Computed values

According to r2SCAN+rVV10, K12Pr10S20Se3 (space group #3) (remark: 4f moments left out) has a net magnetic moment of 0.00 μB/formula unit.
According to r2SCAN, CaMn2O8Si2 (space group #1) (remark: another spin order may be lower) has a total magnetic moment of 8.00 μB/formula unit.
According to MS1, Br6IrMn (space group #148) has a magnetic moment of 0.00 μB per formula unit.
According to r2SCAN+U, Mg2MnO6Sb (space group #1) has a net moment per formula unit of 0.00 μB.